DFT results

Calculations on Ni3In (space group I4/mmm) with r2SCAN (remark: doubtful: two programs disagree under PBEsol) yield a density of 9.555 g/cc. Calculations on ScMgSn3 (space group Pbcm) with r2SCAN yield an unsigned quadrupole coupling constant (QCC) of Mg of 3.78 MHz and a highest Mg NQR frequency of 1.13 MHz.